Calculated properties

Crystal	Space group	Method	Result
ZrWTiN₂ (zirconium tungsten titanium nitride)	Cc	DFT-r2SCAN	unit cell volume 243.2 Å³; number of atoms in the cell 20
Mg₂Pd₃Au intermetallic	P2₁/m	DFT-r2SCAN	unit cell volume (Z = 2) 188.6 Å³; volume per atom 15.72 Å³
CsIrS₂O₈	C2/m	DFT-r2SCAN	unit cell volume 362.9 Å³; number of formula units Z 2
TiO₃ (titanium oxide)	Cmcm	rev-vdW-DF2	unit cell volume 166.7 Å³; number of formula units Z 4
Ta₅Mo₃ intermetallic	P4/mmm	MACE-MPA-0 (machine-learned potential)	unit cell volume 137.3 Å³; number of atoms in the cell 8
rutile IrO₂	-	DFT-r2SCAN	unit cell volume 63.67 Å³; number of atoms in the cell 6; volume per atom 10.61 Å³
SnSiO₄	P-3m1	MACE-MPA-0 (machine-learned potential)	unit cell volume 267.2 Å³; number of formula units Z 2; volume per atom 22.27 Å³
TlAlS₂O₈	R-3m	DFT-r2SCAN	unit cell volume (hexagonal axes) 512.6 Å³; number of atoms in the cell 36
wurtzite GaN	P6₃mc	WC	unit cell volume (4 atoms) 45.64 Å³
AlVMo₂O₆ (aluminum vanadium molybdenum oxide)	R-3	r2SCAN+U	unit cell volume (hexagonal axes) 635.4 Å³; number of formula units Z 6
YRh₃In₂ intermetallic	P-3m1	DFT-r2SCAN	unit cell volume (12 atoms) 209.5 Å³; volume per atom 17.46 Å³
2H-WSe2	P63/mmc	r2SCAN+rVV10	unit cell volume (Z = 2) 126.1 Å³
Li₂HCl	R-3m	WC	unit cell volume (hexagonal axes) 155.7 Å³; number of formula units Z 3; volume per atom 12.97 Å³
Sc2ZrNbGe2	P-4m2	LAK	unit cell volume (6 atoms) 124.1 Å³
Na2CuAs	Cmcm	PET-OMat-S (machine-learned potential)	unit cell volume 340.0 Å³; number of atoms in the cell 16
Ti₂N₂O	Cmc2₁	SevenNet-0 (machine-learned potential)	unit cell volume (20 atoms) 329.8 Å³
Sr2PtAs2	C2/m	DFT-r2SCAN	unit cell volume (Z = 4) 517.2 Å³
Zr6SnBi2	P-62m	DFT-HSE06	unit cell volume 210.6 Å³; number of formula units Z 1
CdPd₂F₆ (cadmium palladium fluoride)	Pmn2₁	DFT-r2SCAN	unit cell volume 262.8 Å³; number of atoms in the cell 18
HfTi₂V₂N₅ (hafnium titanium vanadium nitride)	R-3m	DFT-r2SCAN	unit cell volume (hexagonal axes, Z = 3) 288.4 Å³
Mg2TiSn	P4/mmm	DFT-HSE06	unit cell volume (4 atoms) 78.51 Å³
OsK₂COBr₅	Pnma	r2SCAN+rVV10	unit cell volume 1073 Å³; number of formula units Z 4
GeI₄	I-42m	HSE06+D3	unit cell volume 489.5 Å³; number of atoms in the cell 10
K₄NiO₄ (potassium nickel oxide)	C2/m	PET-OMat-S (machine-learned potential)	unit cell volume (18 atoms) 339.7 Å³